ordered Si0.5Ge0.5 (R-3m, No. 166) (-1% biaxial strain in the (11-20) plane) was studied in MACE-MPA-0 (machine-learned potential), where its lowest optical phonon at the zone centre (negative if imaginary) equals 82.76 cm⁻¹.
Within PET-MAD-S 1.6 (machine-learned potential), PbNb2O6 (P-31m) is found to have a lowest optical phonon at the zone centre (negative if imaginary) of -92.85 cm⁻¹.
Within PET-OMat-S (machine-learned potential), V3CdN (Pm-3m, No. 221) is found to have a lowest optical phonon at the zone centre (negative if imaginary) of 128.3 cm⁻¹.
Cs2TeI6 (Fm-3m) (at 0.5 GPa) was studied in PBEsol, where its lowest optical phonon at the zone centre (negative if imaginary) equals 13.80 cm⁻¹.
Within PET-OMAD-S (machine-learned potential), HfSnTe4 (I-4, No. 82) is found to have a lowest optical phonon at the zone centre (negative if imaginary) of 35.02 cm⁻¹.
Hf2TiNbN4 (I-4m2, No. 119) was studied in SevenNet-l3i5 (machine-learned potential), where its lowest optical phonon at the zone centre (negative if imaginary) equals 112.6 cm⁻¹.
AgAlSSe (R3m, No. 160) was studied in PET-OMAD-S+D3(BJ) (machine-learned potential), where its lowest optical phonon at the zone centre (negative if imaginary) equals 38.76 cm⁻¹.
Within LDA, CdTe (+2% biaxial strain in the (001) plane) is found to have a lowest optical phonon at the zone centre (negative if imaginary) of 143.0 cm⁻¹.